Computed values

When Ba8SrO9 (I4/mmm, tetragonal) is calculated with HSE06, the net magnetic moment is 0.00 μB/formula unit.
When LiBeBN2 (Cm, monoclinic) is calculated with r2SCAN, the total spin moment per formula unit is 0.00 μB.
We ran PBE on WIr4Cu5 (P4/mmm, tetragonal) and found that its magnetic moment is 0.00 μB/formula unit.
We ran r2SCAN on ZrMoRu2P2 (P21/m, monoclinic) (remark: the magnetic order is undecided) and found that its magnetic moment is 0.37 μB per formula unit.
When SrMg2O3 (Immm, orthorhombic) is calculated with r2SCAN0, the magnetic moment per formula unit is 0.00 μB.
We ran PBE+U on cubic perovskite SrFeO3 (Pm-3m) and found that its magnetic moment is 4.24 μB/formula unit.
We ran HSE06 on LaYSi2B2O10 (Pc) and found that its net moment is 0.00 μB/formula unit.
We ran r2SCAN+rVV10 on Cu2ZnSnTe2Se2 (C2, monoclinic) and found that its net magnetic moment is 0.00 μB/formula unit.